* Cs2SeCl6 (cesium hexachloroselenate) [Fm-3m]: r2SCAN+rVV10 and r2SCAN electron Frohlich coupling 2.67, electron polaron binding 67 meV, electron polaron mass 1.0 m_e, mean longitudinal polar phonon 24 meV